| compound | space group | case | functional | remark | binding energy E_b of one inserted H atom [eV] |
|---|---|---|---|---|---|
| YBiTe | P4/nmm | interstitial H | DFT (r2SCAN) | sensitive to the k-mesh | -0.74 |